First-principles data

Crystal; Space group; System; Method; Cubic forces at classical thermal displacements percent of harmonic; Four phonon percent of heat carrying phonons scattering; Tunnelling percent of conductivity
vanadium tribromide; P-1; at 300 K; r²SCAN+U+rVV10; 20; 10; 5
NaSr3Gd(PO4)3F; P-3; at 600 K; r²SCAN; 19; 21; 56